DFT results

compound & symmetry & functional & result \\
\hline
LaMnNi$_2$ & Cmcm, #63 & r2SCAN meta-GGA & cell volume 290.4 Å³; number of atoms in the cell 16; volume per atom 18.15 Å³ \\
ZrTa2C2 & P-3m1 & r2SCAN meta-GGA & unit cell volume 68.20 Å³; number of formula units Z 1 \\
AgCuZrTe$_3$ & C2/m, #12 & r2SCAN meta-GGA & conventional cell volume (Z = 4) 645.8 Å³ \\
NbNi3 & P63/mmc & SevenNet-0 (machine-learned potential) & volume of the conventional unit cell 98.50 Å³; number of formula units Z 2 \\
CaNb$_2$O$_6$ & Pm$\bar{3}$, #200 & r2SCAN+rVV10 & unit-cell volume (36 atoms) 468.4 Å³ \\
IrBi2 & No. 14 & r2SCAN+rVV10 & cell volume (Z = 4) 296.3 Å³ \\
Cd$_4$SF$_6$ & P4$_2$/nmc, #137 & r2SCAN meta-GGA & unit cell volume (Z = 2) 341.4 Å³; volume per atom 15.52 Å³ \\
CaSiN$_2$ & Pbca, #61 & r2SCAN meta-GGA & unit cell volume 767.4 Å³; number of formula units Z 16 \\
HgCdAsBr & Pmc2$_1$, #26 & r2SCAN+rVV10 & unit-cell volume 244.5 Å³; number of atoms in the cell 8; volume per atom 30.56 Å³ \\
Nb2OSi & C2 & DFT (PBEsol) & cell volume V (Z = 2) 108.5 Å³ \\
Sc$_2$PtAl$_3$ & R$\bar{3}$m, #166 & r2SCAN meta-GGA & cell volume (hexagonal axes) 310.7 Å³; number of atoms in the cell 18 \\
HfNbSe4 & P2/m & r2SCAN+rVV10 & volume of the conventional unit cell 144.7 Å³; number of atoms in the cell 6 \\